DFT results

formula  symmetry  case  experimental value  theory  ΔEf [eV/atom]
V5CN4  R3m  -  -  DFT-r2SCAN  -1.14
wurtzite InSb  -  optimized starting from the Cmc2_1 phase  InSb (F-43m): formation enthalpy = -0.161 eV/atom (298 K)  DFT-PBE  -0.11
AuSiP  Cc, No. 9  -  -  r²SCAN+D4  -0.25
ZrRh6Si3P  P-6m2  -  -  DFT-r2SCAN  -0.95
CuAlSiTe₄  I4̄, No. 82  -  -  r²SCAN+rVV10  -0.26
Y₂Ga₃  Cmcm, No. 63  -  -  DFT-r2SCAN  -0.77
CuCd  Fd3̄m, No. 227  -  -  DFT-r2SCAN  0.13
glaserite-type Tl2MoO4  P-3m1  -  -  r²SCAN+rVV10  -1.67